Calculated properties

* GePbSe2 (space group P2_1/m): LDA cell volume (Z = 2) 196.8 Å³
* Fe2BiNbO6 (space group R3): rVV10 cell volume V (hexagonal axes, Z = 3) 374.0 Å³